Computed values

LaSr2Se3 (P-3m1, no. 164)
functional: r2SCAN+rVV10
reflectance dip wavelength: 520 nm
dip reflectivity R_dip: 6 %

CaSc2S4 (Pnma), Sc vacancy, site 4c at 0.06 0.25 0.39
functional: r2SCAN with HSE06 band edges
remark: further charges may be stable
ε(+1/−1) − Ev: 0.61 eV
Ec − ε(+1/−1): 1.66 eV
ε(−1/−3) − Ev: 0.96 eV
Ec − ε(−1/−3): 1.30 eV

Cu5Pt6Ti (Cmmm, no. 65)
functional: r2SCAN meta-GGA
ħω_p: 5.22 eV
vF,rms: 6.21 ×10⁵ m/s
figure of merit ρ0λ: 11.7 ×10⁻¹⁶ Ω m²
smallest intraband plasma frequency: 4.94 eV
maximum plasma energy ħω_p: 5.60 eV
ρ0λ along the best axis: 9.96 ×10⁻¹⁶ Ω m²

GaNdBaO4 (P212121, no. 19), Ba vacancy
functional: DD-RSH-CAM
remark: further charges may be stable; 4f levels left out
ε(+2/0) − Ev: 1.46 eV
Ec − ε(+2/0): 5.29 eV
ε(0/−2) − Ev: 2.29 eV
Ec − ε(0/−2): 4.46 eV

Gd2BiO2 (I4/mmm), -1% biaxial strain in the (001) plane
functional: SCAN+rVV10
DOS within ~0.2 eV of EF: 0.118 states/eV per atom
spin polarization ratio near the Fermi energy: -2.81 %
highest spin magnetic moment among all atomic sites: 6.839 Bohr magnetons

Sr2VWO6 (C2/m)
functional: r2SCAN+U
shortest W–O distance: 1.91 Å
shortest V–O distance: 1.97 Å
shortest Sr–O distance: 2.63 Å

NpBa2O3N (Immm, no. 71)
functional: r2SCAN shifted to the HSE06 gap
long-wavelength limit of the optical refractive index n∞: 2.13
ε_inf: 4.52
refractive index at a wavelength of 589 nm: 2.19
long-wavelength Δn: 0.274
birefringence at a wavelength of 589 nm: 0.308
Abbe number (νd): 23

TlCuNpTe3 (Cmcm)
functional: HSE06 hybrid DFT
calculated Eg^dir: 1.29 eV

In3ScP4 (P63mc, no. 186), (10-10) surface plane
functional: r2SCAN+rVV10
γ_surf: 0.7 J/m^2

BaYb2NiO5 (Immm)
functional: r2SCAN+U
Vzz(Ba): -11.1 ×10²¹ V/m²
(Vxx − Vyy)/Vzz at the Ba site: 0.70
magnitude of e²qQ/h at the Ba site: 63.2 MHz
highest-frequency Ba NQR line: 34.1 MHz
Vzz(Ni): -12.9 ×10²¹ V/m²
(Vxx − Vyy)/Vzz at the Ni site: 0.03

Co3FeSc2, (10-10) slab, approximately 8 Å thick, indexed in the unit cell of the ordered structure
functional: AM05
WF: 2.9 eV

Bi3O3(PO4) (C2/m)
functional: r2SCAN shifted to the HSE06 gap+SOC
lowest photon energy with direct absorption coefficient α_dir ≥ 1 μm⁻¹: 3.32 eV
calculated absorption onset relative to the band gap: 0.28 eV
lowest photon energy with direct absorption coefficient α_dir ≥ 10 μm⁻¹: 4.18 eV
direct-transition absorption coefficient α(589 nm): 0.00 per μm
ideal PCE at 0.5 μm absorber thickness (direct transitions only): 1.9 %

rubidium chlorate (R3m, no. 160)
functional: B3LYP
formation enthalpy: -0.7 eV per atom
measured: formation enthalpy -392.4 kJ/mol (298 K)

cupric oxide (P42/m, no. 84)
functional: r2SCAN+U
stabilization energy of the best altermagnetic state over the best non-altermagnetic state: -18.8 meV per magnetic atom

ZrSbS4 (C2/m, no. 12)
functional: r2SCAN+rVV10
Zr-4d N(EF) per eV per Zr atom: 0.47
Sb-5s N(EF) per eV per Sb atom: 0.41
Sb-5p N(EF) per eV per Sb atom: 0.030
S-3p N(EF) per eV per S atom: 0.24

ZnCu2Se2S (Cmc21, no. 36), (110) surface plane
functional: r2SCAN meta-GGA
γ_surf: 0.4 J/m^2

NpHf2Se6 (C2/m)
functional: HSE06 hybrid DFT
calculated Eg^dir: 1.74 eV

amorphous SiO2/largely crystalline HfO2 with an oxide layer of 75% Mo and 25% Ti
functional: r2SCAN meta-GGA
remark: a learned potential made the glass
increase in total thickness (Δd): 4.051 Å

SnHfO4 (Pnc2, no. 30)
functional: HSE06 hybrid DFT
remark: doubtful: it includes the strain energy of another functional's geometry
energy relative to the composition-weighted average of SnO2 and HfO2 in their Pbcn forms: 14.57 meV atom⁻¹

half-Heusler NiMgSb (F-43m, no. 216)
functional: PBEsol+SOC
ħω_ph at 50% of cumulative ρ(77 K): 16 meV

IrPdIn2 (P4/mmm)
functional: r2SCAN meta-GGA
In 5p electron count per atom (filled states): 2.1
mean energy of the filled indium 5p states measured from the Fermi level: -4.45 eV

hafnium tetrafluoride (Fdd2, no. 43)
functional: GGA-PBEsol
wavenumber of the lowest-lying optical phonon at the Brillouin zone centre (negative if imaginary): 76.50 1/cm
direction-averaged optical dielectric constant: 2.272
directionally averaged long-wavelength refractive index: 1.507

MgSrO2 (P4/mmm, no. 123)
functional: r2SCAN meta-GGA
calculated band-gap energy: 2.6 eV

SnRaNa2S4 (I-42m, no. 121)
functional: r2SCAN meta-GGA
band gap Eg neglecting spin-orbit coupling (r2SCAN): 3.00 eV